When MnIrO4 (Cmmm) is calculated with r2SCAN+U, the magnetisation μ_0M is 0.40 T and the spin polarization at E_F is 41 %.

We ran r²SCAN on Sc7Mg2 (P-31m) and found that its magnetisation μ_0M is 0.17 T and its spin polarization at E_F is -45 %.

We ran r2SCAN+U on K3Cu2RhF9 (C2/m) and found that its magnetisation μ_0M is 0.057 T and its spin polarization at E_F is -100 %.

When NaCuZr2F11 (P-1, No. 2) is calculated with r2SCAN+U, the magnetisation μ_0M is 0.056 T.

When Sc6CrGa2 (P-62m, No. 189) is calculated with r²SCAN, the magnetisation μ_0M is 0.070 T and the spin polarization at E_F is -59 %.

We ran r2SCAN+U on LaNiO3 (P4/mbm) and found that its magnetisation μ_0M is 0.21 T and its spin polarization at E_F is 100 %.

We ran r2SCAN+U on Cu2NpRuO8 (Cmmm, No. 65) and found that its magnetisation μ_0M is 0.087 T.

We ran r2SCAN+U+rVV10 on CsBiCuBr6 (P1, No. 1) and found that its magnetisation μ_0M is 0.039 T.

We ran r2SCAN+U+rVV10 on Na2AgCrBr6 (R3) and found that its magnetisation μ_0M is 0.13 T.

We ran r²SCAN on La3RuIn (P-1, No. 2) and found that its magnetisation μ_0M is 0.036 T and its spin polarization at E_F is 9 %.

When SrCrIn5 (P4/mmm, No. 123) is calculated with r²SCAN, the magnetisation μ_0M is 0.23 T and the spin polarization at E_F is -1 %.

We ran r²SCAN on Ni2ZrGe (P63/mmc, No. 194) and found that its magnetisation μ_0M is 0.055 T and its spin polarization at E_F is 34 %.

When Ni2TaAl (P63/mmc, No. 194) is calculated with r²SCAN, the magnetisation μ_0M is 0.039 T and the spin polarization at E_F is 40 %.

When CeRh (Cmcm, No. 63) is calculated with r²SCAN, the magnetisation μ_0M is 0.084 T and the spin polarization at E_F is 47 %.

When C32H28Cl4CuN6O2 (P-1, No. 2) is calculated with r2SCAN+rVV10, the magnetisation μ_0M is 0.015 T.

We ran r²SCAN on Sc2ZrZn5 (I4/mmm, No. 139) and found that its magnetisation μ_0M is 0.044 T and its spin polarization at E_F is 46 %.